DFT results

Mo6FeNi3N2 (P2_1) | r²SCAN | ΔE_hull: 20 meV atom⁻¹ | energy of cohesion: 5.40 eV per atom | DOS(EF): 0.59 per eV per atom | band value of the electronic specific heat coefficient: 16.7 mJ/(mol K²) | volumetric mass density: 9.49 g/cm3
Hf6CuC4 (Cmcm) | r²SCAN | ΔE_hull: 1 meV atom⁻¹ | energy of cohesion: 7.46 eV per atom | DOS(EF): 0.31 per eV per atom | band value of the electronic specific heat coefficient: 7.9 mJ/(mol K²) | volumetric mass density: 12.48 g/cm3 | formation energy with SOC: -0.869 eV per atom
Rb3U2HfTe6 (C2/m) | r2SCAN+rVV10 | ΔE_hull: 38 meV atom⁻¹ | energy of cohesion: 4.17 eV per atom | DOS(EF): 0.29 per eV per atom | band value of the electronic specific heat coefficient: 8.2 mJ/(mol K²) | volumetric mass density: 6.40 g/cm3 | formation energy with SOC: -1.133 eV per atom
GaNb3(PO4)6 (R3) | r²SCAN | isochoric molar heat capacity at 50 K: 82 J/(mol K) | isochoric molar heat capacity at 100 K: 214 J/(mol K) | isochoric molar heat capacity at 200 K: 418 J/(mol K) | isochoric molar heat capacity at 298 K: 544 J/(mol K) | isochoric molar heat capacity at 600 K: 728 J/(mol K) | isochoric molar heat capacity at 1000 K: 796 J/(mol K)
La3Co2Cu (P2_1/c) | r²SCAN | ΔE_hull: 95 meV atom⁻¹ | energy of cohesion: 4.20 eV per atom | DOS(EF): 0.63 per eV per atom | band value of the electronic specific heat coefficient: 8.88 mJ/(mol K²) | volumetric mass density: 7.18 g/cm3
Zr2RuGe2 (P4/mbm) | PBEsol+DMFT | γel: 3.570 mJ/(mol K²)
Ni3Co4Ag (Cm) | PBEsol+DMFT | γel: 135.04 mJ/(mol K²)
Ni2AuIn (I-4m2) | r²SCAN | ΔE_hull: 108 meV atom⁻¹ | energy of cohesion: 3.81 eV per atom | DOS(EF): 0.50 per eV per atom | band value of the electronic specific heat coefficient: 4.76 mJ/(mol K²) | volumetric mass density: 12.33 g/cm3 | formation energy with SOC: -0.048 eV per atom
FeZn2InN (P4/mmm) | PBEsol+DMFT (remark: not the ground state) | γel: 15.420 mJ/(mol K²)
Zn3Al4 (P6/mmm) | r²SCAN | ΔE_hull: 104 meV atom⁻¹ | energy of cohesion: 2.58 eV per atom | DOS(EF): 0.34 per eV per atom | band value of the electronic specific heat coefficient: 5.60 mJ/(mol K²) | volumetric mass density: 4.61 g/cm3
ErPtGe2 (Immm) | r²SCAN (remark: 4f levels left out) | ΔE_hull: 21 meV atom⁻¹ | DOS(EF): 0.26 per eV per atom | band value of the electronic specific heat coefficient: 2.44 mJ/(mol K²) | volumetric mass density: 11.1 g/cm3 | formation energy with SOC: -0.894 eV per atom
CdCo(AsO4)(OH) (Pnma) | r2SCAN+U | isochoric molar heat capacity at 50 K: 34.2 J/(mol K) | isochoric molar heat capacity at 100 K: 73.8 J/(mol K) | isochoric molar heat capacity at 200 K: 126.0 J/(mol K) | isochoric molar heat capacity at 298 K: 156.6 J/(mol K) | isochoric molar heat capacity at 600 K: 195.3 J/(mol K) | isochoric molar heat capacity at 1000 K: 209.7 J/(mol K)
V4FeIr5 (P4/mmm) | PBEsol+DMFT | γel: 57.50 mJ/(mol K²)
Yb4Rh7As6 (Im-3m) | r²SCAN | ΔE_hull: 0.0 meV atom⁻¹ | energy of cohesion: 4.73 eV per atom | DOS(EF): 1.45 per eV per atom | band value of the electronic specific heat coefficient: 58.0 mJ/(mol K²) | volumetric mass density: 10.73 g/cm3 | formation energy with SOC: -1.021 eV per atom
Hg3BeS4 (I-42m) | r²SCAN | isochoric molar heat capacity at 50 K: 70.4 J/(mol K) | isochoric molar heat capacity at 100 K: 112.0 J/(mol K) | isochoric molar heat capacity at 200 K: 160.8 J/(mol K) | isochoric molar heat capacity at 298 K: 179.2 J/(mol K) | isochoric molar heat capacity at 600 K: 193.6 J/(mol K) | isochoric molar heat capacity at 1000 K: 197.6 J/(mol K)
V2IrC, (11-20) film, about 7 Å thick (on the ordered crystal's own axes), with Co for the outermost Ir | PBEsol+DMFT | γel: 16.472 mJ/(mol K²)